DFT results

Q: What does SevenNet-l3i5 (machine-learned potential) give for monoclinic Gd2La2ON3 (Pm, monoclinic) (remark: doubtful: the cell and its end members may not have kept one structure)?
A: The E_mix (ref. GdLaO2 and GdLaN2, both R-3m) is -59.18 meV per atom.